Calculated properties

IrTiSr2O6 (space group #87) / DFT-PBE / volume of the conventional unit cell 247.0 Å³ / number of formula units Z 2 / volume per atom 12.35 Å³
Zn3HgSe4 (space group Cm) / DFT (r2SCAN) / unit cell volume 389.2 Å³ / number of formula units Z 2 / volume per atom 24.32 Å³
Mg4MnB10 (space group P6/mmm) / DFT (r2SCAN) / conventional cell volume 138.5 Å³ / number of formula units Z 1 / volume per atom 9.230 Å³
PrFeGe2O7 (space group P21/c) / r²SCAN+U / unit-cell volume (44 atoms) 561.9 Å³
GaPdLi2 (space group #216) / DFT-PBE / unit-cell volume 227.0 Å³ / number of atoms in the cell 16 / volume per atom 14.19 Å³
Ga2In3N5 (space group #160) / DFT-PBEsol / unit-cell volume (hexagonal axes) 414.8 Å³ / number of formula units Z 3 / volume per atom 13.83 Å³
C11H16N2O5S (space group P-1) / r²SCAN+rVV10 / unit cell volume (70 atoms) 629.3 Å³ / volume per atom 8.990 Å³
Rh6YCaB4 (space group #47) / DFT (r2SCAN) / cell volume V 156.5 Å³ / number of atoms in the cell 12
LuCuTe2 (space group P3m1) / r²SCAN+rVV10 / unit cell volume (4 atoms) 108.1 Å³
V2LuK2RbO8 (space group #164) / DFT (r2SCAN) / unit cell volume 227.5 Å³ / number of formula units Z 1
CsKI2O6 (space group Pm) / DFT-PBEsol / unit-cell volume 182.9 Å³ / number of atoms in the cell 10
VLiS2 (space group #12) / DFT-PBEsol / cell volume V (Z = 2) 115.6 Å³